Computed values

| compound | space group | theory | conventional cell volume [Å³] | number of atoms in the cell | volume per atom [Å³] |
|---|---|---|---|---|---|
| ordered Cs₀.₅K₀.₅SbS₀.₅TeSe₀.₅ | P1 | PET-MAD-S 1.6 (machine-learned potential) | 320.5 | 8 | 40.06 |